C26H10F2N4S2 (P-1) by r²SCAN+rVV10 → volume of the unit cell 477.8 Å³, number of atoms in the cell 44
Ti2CO (P-6m2) by DFT (PBE) → unit-cell volume (4 atoms) 41.89 Å³